First-principles data

Crystal & Space group & Theory & Result \\
\hline
Ag$_{3}$PuBr$_{8}$ & R-3m & r2SCAN+rVV10 & magnetic moment on the plutonium atom 4.11 μB \\
K$_{3}$Gd(BO$_{3}$)$_{2}$ & Pnnm & DFT (r2SCAN) & magnetic moment on the gadolinium atom 6.85 μB \\
KCuScF$_{6}$ & C2 & DFT (r2SCAN) & magnetic moment on the copper atom 0.78 μB \\
MnRhZn$_{2}$ & I4/mmm & DFT (r2SCAN) & magnetic moment on the manganese atom 3.95 μB; magnetic moment on the rhodium atom 0.37 μB; magnetic moment on the zinc atom -0.04 μB \\
KLiOsBr$_{6}$ & P-31c & r2SCAN+rVV10 & magnetic moment on the osmium atom 1.26 μB; magnetic moment on the bromine atom 0.05 μB \\
C$_{6}$H$_{13}$Cl$_{3}$CoN$_{2}$ & P2$_{1}$ & r2SCAN+rVV10 & magnetic moment on the cobalt atom 2.40 μB \\
Pd$_{5}$Pt$_{2}$Au & C2/m & DFT (r2SCAN) & magnetic moment on the platinum atom 0.20 μB; magnetic moment on the gold atom 0.04 μB \\
monoclinic Ce$_{2}$Cs$_{2}$S$_{6}$U & C2/m & r2SCAN+rVV10 & magnetic moment on the cerium atom 0.99 μB; magnetic moment on the uranium atom 1.91 μB \\